DFT results

We ran r2SCAN+U+rVV10 on VCs3Br7 in P4/mbm and found that its net magnetic moment per formula unit is 1.00 μB.
We ran r2SCANh on Rb31BaAcTi7O32 in P1 and found that its net magnetic moment per formula unit is 0.00 μB.
When Re2Nb2Se5Te3 in P3m1 is calculated with GAM (remark: another spin order may be lower), the net magnetic moment per formula unit is 1.47 μB.
When CdEuGeS4 in Ama2 is calculated with revPBE+D3 (remark: in its own antiferromagnetic order), the net magnetic moment per formula unit is 0.00 μB.
When type-I clathrate Ge15P8Te4 is calculated with DFT-PBEsol, the net magnetic moment per formula unit is 0.00 μB.
We ran rVV10 on V2CAs MAX phase and found that its net magnetic moment per formula unit is 0.00 μB.
When BaSiH4 in Pnma is calculated with DFT-r2SCAN, the net magnetic moment per formula unit is 0.00 μB.
When CuIr2La6 in P-31m is calculated with DFT-r2SCAN, the net magnetic moment per formula unit is 0.00 μB.
We ran DFT-r2SCAN on β-UCdO4 and found that its net magnetic moment per formula unit is 0.00 μB.
We ran DFT-PBE on InAu4 in I4/m and found that its net magnetic moment per formula unit is 0.00 μB.
When Mo2CrBe3N6 in Cm is calculated with DFT-r2SCAN, the net magnetic moment per formula unit is 0.00 μB.
When CoTcHf2 in Fm-3m is calculated with DFT-r2SCAN, the net magnetic moment per formula unit is 0.00 μB.
When Bi2Ni2ScCe in P-4m2 is calculated with PBEsol+SOC (remark: another spin order may be lower), the net magnetic moment per formula unit is 0.83 μB.
We ran AM05 on CoRh2Ge in I4/mmm and found that its net magnetic moment per formula unit is 2.16 μB.
When Al3Mg4Ge4 in C2/m is calculated with DFT-PBEsol, the net magnetic moment per formula unit is 0.00 μB.
When Ag2MgSr in Pmma is calculated with DFT-r2SCAN, the net magnetic moment per formula unit is 0.00 μB.
We ran DFT-PBEsol on LiFeO3 in R-3 and found that its net magnetic moment per formula unit is 0.00 μB.
When KPt2In6Ga3 in P6/mmm is calculated with DFT-r2SCAN, the net magnetic moment per formula unit is 0.00 μB.
We ran DFT-r2SCAN on CuNi3Ca3 in Cmcm and found that its net magnetic moment per formula unit is 0.00 μB.
When Hf5Ga4Pb in Pmmn is calculated with DFT-r2SCAN, the net magnetic moment per formula unit is 0.00 μB.
When Bi3Al2GaInAs in Cm is calculated with DFT-r2SCAN, the net magnetic moment per formula unit is 0.00 μB.
We ran DFT-r2SCAN on Cu3Ni2Li in R-3m (remark: the magnetic order is undecided) and found that its net magnetic moment per formula unit is 0.00 μB.
When Co5Fe in Cmmm is calculated with DFT-r2SCAN, the net magnetic moment per formula unit is 12.4 μB.
We ran optB88-vdW+SOC on TaW6Co in P4/mmm (remark: another spin order may be lower) and found that its net magnetic moment per formula unit is 1.62 μB.
When MoCrC in P21/c is calculated with DFT-r2SCAN, the net magnetic moment per formula unit is 0.00 μB.
We ran r2SCAN+U on AgCuNi2Fe2O10B2 in Pbam and found that its net magnetic moment per formula unit is 5.98 μB.
When Rb2Fe2TiMo6O24 in P-1 is calculated with r2SCAN+U, the net magnetic moment per formula unit is 0.00 μB.
We ran DFT-r2SCAN on GaTiMg2 in P4/mmm and found that its net magnetic moment per formula unit is 0.00 μB.
We ran r2SCAN+U on VRbCs2F6 in R-3m and found that its net magnetic moment per formula unit is 2.0 μB.
When Ga2IBr in Amm2 is calculated with r2SCAN+D4, the net magnetic moment per formula unit is 0.00 μB.
We ran DFT-PBE on ThYN2 in R-3m and found that its net magnetic moment per formula unit is 0.00 μB.
We ran DFT-PBEsol on AlTiO3 in Pnma (remark: other calculations of this phase find no net moment) and found that its net magnetic moment per formula unit is 1.00 μB.